Simulation summary

According to r²SCAN, rhombohedral O24 P6 Ti3 W1 in R3 has a phonon entropy Sph(50 K) of 37 J/(mol K), a phonon entropy Sph(100 K) of 133 J/(mol K), a phonon entropy Sph(200 K) of 343 J/(mol K), a phonon entropy Sph(298 K) of 534 J/(mol K), a phonon entropy Sph(600 K) of 979 J/(mol K) and a phonon entropy Sph(1000 K) of 1370 J/(mol K). At the r²SCAN level, cubic Co1 Rh1 Sc2 in Fm-3m shows an energy above hull (E_hull) of 10 meV atom⁻¹, an E_coh of 5.24 eV/atom, a density of states at the Fermi level of 0.27 per eV per atom, an unrenormalized Sommerfeld coefficient γ0 of 2.52 mJ/(mol K²) and a density of 6.48 g cm⁻³. At the r²SCAN level, triclinic ordered Mg0.8Zn0.2In in P-1 shows an energy above hull (E_hull) of 50 meV atom⁻¹, an E_coh of 2.11 eV/atom, a density of states at the Fermi level of 0.34 per eV per atom, an unrenormalized Sommerfeld coefficient γ0 of 1.58 mJ/(mol K²) and a density of 5.50 g cm⁻³. According to PBEsol+DMFT, cubic As1 Ru3 in Pm-3n (fixed Fe3As cell) has a linear specific heat coefficient γ of 11.436 mJ/(mol K²).